{"compound": "tetragonal Y5Ag2In", "space_group": "I4/mcm, No. 140", "method": "DFT (r2SCAN)", "cell volume [Å³]": 872.6, "number of atoms in the cell": 32}
{"compound": "In2SeS", "space_group": "P3m1", "method": "PET-MAD-S 1.6+D3(BJ) (machine-learned potential)", "unit cell volume (8 atoms) [Å³]": 221.4}